First-principles data

- potassium manganese uranium telluride K2MnUTe4 (P2/m, no. 10): r2SCAN+rVV10 computed band gap in the semiconducting spin channel 1.87 eV
- cesium americium chloride CsAm2Cl8 (C2/m, no. 12): r2SCAN+rVV10 computed band gap in the semiconducting spin channel 3.58 eV